Simulation summary

We ran r²SCAN on La3Co3Bi (P63/m) (remark: doubtful; another spin order may be lower) and found that its net magnetic moment is 2.93 μB/formula unit.
We ran r²SCAN on Sc3Se2S (Immm) and found that its magnetic moment is 0.00 μB/formula unit.
We ran r²SCAN on Fe2Co3Pt2Ni (Pmm2) (remark: another spin order may be lower) and found that its magnetic moment is 13.06 μB/formula unit.
We ran HSE06 on orthorhombic nickel titanium oxide (NiTi₂O₅) (No. 63) (remark: other calculations of this phase find no net moment) and found that its total magnetic moment per formula unit is 2.0 μB.
We ran SCAN on tetragonal Co-Pd compound Co₂Pd (No. 140) (remark: another spin order may be lower) and found that its total magnetic moment per formula unit is 4.34 μB.
We ran HSE06 on trigonal calcium metaniobate (No. 162) and found that its net magnetic moment is 0.00 μB per formula unit.
When trigonal Co-Ni-Ga compound Co₂NiGa₃ (No. 164) is calculated with PBEsol, the magnetic moment per formula unit is 0.84 μB.
When tetragonal chromium rhodium titanium oxide (CrRhTiO₆) (No. 102) is calculated with r2SCAN+U, the total spin moment per formula unit is 1.00 μB.
We ran PBEsol on tetragonal NiCo₂GeSi₂ (No. 99) and found that its magnetic moment is 0.11 μB per formula unit.
When PtFe2Ni5 (Cmmm) is calculated with LDA (remark: another spin order may be lower), the total magnetic moment per formula unit is 8.87 μB.
We ran r²SCAN on spinel-like lithium cobalt oxide and found that its magnetic moment per formula unit is 0.00 μB.
When ScAuGe (F-43m) is calculated with r²SCAN, the magnetic moment per formula unit is 0.00 μB.